Computed values

SrH4O3 (Pmc21) | PBE+D3(BJ) | unit cell volume (Z = 2) 149.3 Å³ | volume per atom 9.333 Å³